Ti2IrRhSb2 (space group P-4m2, #115) by PET-OMAD-S (machine-learned potential) → volume of the conventional unit cell (6 atoms) 113.1 Å³
MgZnSn2O6 (space group R3, #146) by SevenNet-0 (machine-learned potential) → unit cell volume (hexagonal axes, 30 atoms) 354.8 Å³
wurtzite CdSe (space group P63mc) by PET-OMAD-S (machine-learned potential) → conventional cell volume (4 atoms) 112.6 Å³
LaCuOS (space group P4/nmm) by DFT-PBEsol → cell volume V (Z = 2) 129.8 Å³, volume per atom 16.23 Å³